We ran PBE+U on Ra3Fe4CrO12 [C2] and found that its density is 5.41 g cm⁻³.
We ran r2SCAN on hexagonal CrRe2Ir2 [P63/mmc] and found that its density is 18.95 g cm⁻³, its cohesive energy is 6.71 eV/atom and its density of states at the Fermi level is 0.66 per eV per atom.
We ran r2SCAN+rVV10 on rhombohedral Pb3S2F2 [R-3m] and found that its density is 7.68 g cm⁻³, its energy relative to competing phases is 32 meV per atom and its cohesive energy is 3.92 eV/atom.
When NaCl-type CsCl is calculated with r2SCAN, the density is 3.25 g cm⁻³ and the cohesive energy is 3.23 eV/atom. Measurements on it find a density of 3.23 g/cm³ (halite type, high-temperature phase). Measurements on CsCl (Pm-3m) find a cohesive energy of 154 kcal/mol (298 K).
When rhombohedral LiMg2Ni3 [R-3m] is calculated with PBE, the density is 4.72 g cm⁻³, the energy relative to competing phases is 20 meV per atom, the cohesive energy is 3.30 eV/atom and the density of states at the Fermi level is 0.61 per eV per atom.
When monoclinic ScTaS4 [C2] is calculated with r2SCAN, the density is 4.35 g cm⁻³.
We ran r2SCAN on tetragonal BaAg2GeS4 [I-42m] and found that its density is 4.85 g cm⁻³, its energy relative to competing phases is -33 meV per atom and its cohesive energy is 3.87 eV/atom. As measured, BaAg2GeS4 (I-42m) has a density of 4.898 g/cm³ (tetragonal, calculated from X-ray cell).
We ran r2SCAN+U on orthorhombic CsFeO2 [Cmce] and found that its density is 4.63 g cm⁻³ and its energy relative to competing phases is 20 meV per atom.
We ran r2SCAN on tetragonal Cs2Cu2TiSe4 [P42/mcm] and found that its density is 5.05 g cm⁻³, its energy relative to competing phases is -54 meV per atom and its cohesive energy is 3.80 eV/atom.
When rhombohedral W4B2C3 [R-3m] is calculated with r2SCAN, the density is 14.65 g cm⁻³, the energy relative to competing phases is 50 meV per atom, the cohesive energy is 7.65 eV/atom and the density of states at the Fermi level is 0.16 per eV per atom.
We ran r2SCAN on cubic Ti3AlO [Pm-3m] and found that its density is 4.47 g cm⁻³, its cohesive energy is 5.40 eV/atom and its density of states at the Fermi level is 0.99 per eV per atom.
We ran vdW-DF-cx on orthorhombic InCl [Cmcm] and found that its density is 4.46 g cm⁻³. Measurements on it find a density of 4.18 g/cm³ (red form).
When trigonal PbTa2S2 [P-3m1] is calculated with r2SCAN+rVV10, the density is 10.09 g cm⁻³, the cohesive energy is 5.92 eV/atom and the density of states at the Fermi level is 0.572 per eV per atom.
We ran r2SCAN+rVV10 on IrTaTe4 [C2/m] and found that its density is 9.07 g cm⁻³, its energy relative to competing phases is -33 meV per atom, its cohesive energy is 4.74 eV/atom and its density of states at the Fermi level is 0.13 per eV per atom.
When rhombohedral Hf3BN [R-3m] is calculated with r2SCAN, the density is 12.80 g cm⁻³, the cohesive energy is 7.18 eV/atom and the density of states at the Fermi level is 0.634 per eV per atom.
We ran r2SCAN on tetragonal Li4PdCd3 [I4/mmm] and found that its density is 5.99 g cm⁻³, its energy relative to competing phases is 38 meV per atom, its cohesive energy is 1.99 eV/atom and its density of states at the Fermi level is 0.34 per eV per atom.
When Al3Ga3N4P2 [Amm2] is calculated with PBE+D3(BJ), the density is 4.040 g cm⁻³, the nearest-neighbor distance averaged over all atoms is 2.011 Å, the lattice parameter a is 4.207 Å, the b is 3.424 Å, the c-axis length is 23.28 Å and the average first-shell bond length around the Ga site is 2.049 Å.
When tetragonal HfZnGeO [P4/nmm] is calculated with HSE06, the density is 9.38 g cm⁻³ and the energy relative to competing phases is 248 meV per atom.
When monoclinic Mn2O(PO4) [C2/c] is calculated with r2SCAN+U, the density is 3.97 g cm⁻³ and the energy relative to competing phases is 15 meV per atom.
When hexagonal LaF4 [P-6] is calculated with r2SCAN, the density is 5.07 g cm⁻³, the energy relative to competing phases is 67 meV per atom and the cohesive energy is 5.04 eV/atom.
When tetragonal NaNi4Sn2 [I4/mcm] is calculated with r2SCAN+rVV10, the density is 7.42 g cm⁻³, the energy relative to competing phases is 69 meV per atom, the cohesive energy is 4.08 eV/atom and the density of states at the Fermi level is 0.56 per eV per atom.
We ran r2SCAN+rVV10 on tetragonal BiOBr [P4/nmm] and found that its density is 8.05 g cm⁻³ and its energy relative to competing phases is -89 meV per atom. In the lab, BiOBr (P4/nmm) shows a density of 8.08 g/cm³ (tetragonal, 298 K).
We ran r2SCAN on orthorhombic ZnNi(CN)4 [Pccm] and found that its density is 2.14 g cm⁻³ and its cohesive energy is 5.41 eV/atom.
We ran r2SCAN on hexagonal TmIr3B2 [P6/mmm] and found that its density is 16.10 g cm⁻³, its energy relative to competing phases is 5 meV per atom and its density of states at the Fermi level is 0.30 per eV per atom.
We ran r2SCAN on rhombohedral CaGeF [R-3m] and found that its density is 3.92 g cm⁻³ and its cohesive energy is 4.65 eV/atom.
When orthorhombic ScIrSn [Pnma] is calculated with r2SCAN, the density is 10.11 g cm⁻³, the energy relative to competing phases is 76 meV per atom, the cohesive energy is 5.59 eV/atom and the density of states at the Fermi level is 0.17 per eV per atom.
When NaCl-type TmN is calculated with r2SCAN, the density is 11.07 g cm⁻³ and the energy relative to competing phases is -361 meV per atom. In experiments on it, the density is 10.923 g/cm³ (X-ray).
When KCo3O6 [C2] is calculated with r2SCAN+U, the density is 3.98 g cm⁻³.
We ran PBE+U on monoclinic Ni9O10 [C2/m] and found that its density is 6.03 g cm⁻³ and its density of states at the Fermi level is 0.25 per eV per atom.
When tetragonal Li2Ag2IrO4 [P42/m] is calculated with r2SCAN, the density is 7.31 g cm⁻³, the energy relative to competing phases is 214 meV per atom and the cohesive energy is 3.95 eV/atom.
When tetragonal Ra2VSi2O7Br [P4bm] is calculated with r2SCAN+U, the density is 5.97 g cm⁻³ and the energy relative to competing phases is 24 meV per atom.
When Ba2Mg14Pt3 [R-3m] is calculated with r2SCAN, the density is 4.64 g cm⁻³, the energy relative to competing phases is 29 meV per atom, the cohesive energy is 2.77 eV/atom and the density of states at the Fermi level is 0.44 per eV per atom.